Formula & Symmetry & Theory & Density of states at the Fermi level with spin-orbit coupling [per eV per atom] \\
\hline
orthorhombic La4SnGeN & Cmcm & r2SCAN meta-GGA & 0.50 \\